According to r²SCAN, AlGaAs2 (001) contacted by TaRu has an interfacial energy per unit area (γ_int) of 0.86 J/m².

At the r²SCAN shifted to the HSE06 gap with spin–orbit coupling level, K5NpO4(O2)2 (space group I-4, No. 82) shows a calculated energy difference ΔE (absorption onset minus band gap) of 0.01 eV, an E_onset (direct absorption, α = 10/μm) of 2.66 eV, an α_dir(589 nm) of 0.00 per μm and a η_max of an ideal 0.5 μm thick solar cell (direct transitions only) of 11.5 %.

At the r²SCAN+rVV10 level, ilmenite-type ZnMnO3 shows a mass per unit volume of 5.80 g/cc, a signed distance to the hull of all other phases (positive above) of 3 meV per atom and a cohesive energy per atom of 4.69 eV per atom.

At the r²SCAN+rVV10 level, Rb4Pa3US12 (space group Im-3m, No. 229) shows an electron band mass of 7.30 m_e.

According to r²SCAN, Hf6RhSb2 (space group P-62m, No. 189) has an electronic density of states at the Fermi level N(EF) of 0.51 per eV per atom.

At the r²SCAN with HSE06 band edges level, a magnesium-on-aluminum substitution in In3AlN4 (space group Cm, No. 8) shows an acceptor ionization energy (−1/0) of 0.05 eV and an acceptor level (−1/0) below Ec of 1.36 eV.

According to r²SCAN, Sr3Au4P2 (space group C2/m, No. 12) has a Sr 4d partial density of states at the Fermi level per eV per Sr atom of 0.15, an Au 5d partial density of states at the Fermi level per eV per Au atom of 0.048 and a P 3p partial density of states at the Fermi level per eV per P atom of 0.20.

According to r²SCAN+rVV10, PtAl (100) grown on AlGaN2 (010) [wurtzite (10-10)] (remark: this method failed a lab check: work of separation) has an interface separation energy of 2.24 J/m².